Calculated properties

compound  symmetry  method  cell volume [Å³]  number of atoms in the cell
GdAu15Se16  P2/m  r2SCAN+rVV10  762.6  32